[DFT-r2SCAN] half-Heusler YAuSn: unit-cell volume = 300.5 Å³, number of formula units Z = 4